{"compound": "Sr2Pt2O7", "space_group": "Fd-3m", "method": "DFT (r2SCAN)", "theoretical full band gap of the gapped spin channel [eV]": 1.62}